| Formula | Space group | Method | Result |
|---|---|---|---|
| lithium ozonide | #63 | r²SCAN+rVV10 | conventional cell volume (16 atoms) 151.5 Å³ |
| PbSnSe2 | #166 | LAK | conventional cell volume (hexagonal axes) 364.6 Å³; number of atoms in the cell 12 |
| AlZr6Nb6N15 | #12 | DFT (r2SCAN) | conventional cell volume (56 atoms) 654.1 Å³; volume per atom 11.68 Å³ |
| Mg2Sn3Se5S3 | P213 | r²SCAN+rVV10 | conventional cell volume 1252 Å³; number of formula units Z 4 |
| BaNiO2 | Fdd2 | r²SCAN+U | conventional cell volume (32 atoms) 492.5 Å³ |
| Ce3Pb4Sn3 | #65 | DFT (r2SCAN) | conventional cell volume (20 atoms) 579.8 Å³; volume per atom 28.99 Å³ |
| YBi2ScO6 | #1 | LAK | conventional cell volume (Z = 2) 313.5 Å³ |
| ordered Zr0.5Ti0.5Si2 | #22 | DFT (r2SCAN) | conventional cell volume 368.7 Å³; number of atoms in the cell 24 |
| Rb2InGaSe4 | #121 | DFT (PBEsol) | conventional cell volume 457.2 Å³; number of formula units Z 2; volume per atom 28.57 Å³ |
| PtPd2Te3Se3 | P3m1 | DFT (PBEsol) | conventional cell volume (9 atoms) 194.1 Å³; volume per atom 21.57 Å³ |
| Li2Ni2Ge2O7 | Ama2 | PBE+U | conventional cell volume 692.6 Å³; number of formula units Z 4 |
| Ba2CaB2O6 | #12 | DFT (r2SCAN) | conventional cell volume (22 atoms) 304.6 Å³ |
| β-calcium nitride | - | DFT (r2SCAN) | conventional cell volume (hexagonal axes) 543.0 Å³; number of formula units Z 6 |
| ScGaO3 | #31 | DFT (r2SCAN) | conventional cell volume (Z = 4) 221.9 Å³; volume per atom 11.09 Å³ |
| CdHgSTe | Pmm2 | DFT-LDA | conventional cell volume (4 atoms) 115.6 Å³; volume per atom 28.90 Å³ |
| AgZr2 | #139 | RPBE | conventional cell volume (Z = 2) 132.4 Å³; volume per atom 22.06 Å³ |